DFT results

## Pb2CoPuO8 [P2/m]
DFT (r2SCAN) results
unit cell volume (12 atoms): 155.0 Å³

## inverse spinel Fe2NiO4 [Imma, #74]
DFT (r2SCAN) results
conventional cell volume: 286.2 Å³
number of formula units Z: 4
volume per atom: 10.22 Å³

## Pd2Lu7Te2 [Imm2, #44]
DFT (r2SCAN) results
unit cell volume: 559.5 Å³
number of atoms in the cell: 22
volume per atom: 25.43 Å³

## InSe [I4/mcm, #140]
DFT-PBEsol results
cell volume V: 423.6 Å³
number of atoms in the cell: 16